DFT results

[DFT (r2SCAN)] Pb6InNa [P-6m2]: volumetric mass density = 9.61 g/cm3, formation energy with respect to competing phases = 24 meV atom⁻¹, atomisation energy per atom = 2.61 eV atom⁻¹, DOS(E_F) = 0.46 per eV per atom
[DFT (r2SCAN)] CsHgTeF [Cmc21], gap: own, wavelength: 589, thickness: 500: theoretical Kane energy E_P of the lowest direct interband transition = 2.90 eV
[G0W0@r2SCAN] perovskite potassium vanadium trifluoride, start: r²SCAN: QP gap E_g from r2SCAN-based G0W0 = 4.83 eV, smallest same-spin direct gap from G0W0 on top of r²SCAN = 4.99 eV, CBM spin splitting (G0W0, r²SCAN starting point) = 0.00 eV, energy separation between the spin-up and spin-down valence band maxima in single-shot GW starting from r2SCAN = 0.00 eV
[DFT (r2SCAN)] Sn2CuNi [P63/mmc]: volumetric mass density = 8.29 g/cm3, formation energy with respect to competing phases = 7 meV atom⁻¹, atomisation energy per atom = 3.87 eV atom⁻¹, DOS(E_F) = 0.35 per eV per atom
[DFT (r2SCAN)] MnRe3C [P3m1]: volumetric mass density = 16.22 g/cm3, atomisation energy per atom = 6.62 eV atom⁻¹, DOS(E_F) = 0.506 per eV per atom
[revPBE] L12 scandium trialuminide: theoretical E_gap = 0.0 eV
[r2SCAN0] InY2N3 [P-3m1]: theoretical direct band gap = 4.093 eV
[GW (G0W0@PBE)] Al3PAsSb [P3m1], +0.75% shear, axes [0001] and [11-20]: theoretical E_gap = 1.0 eV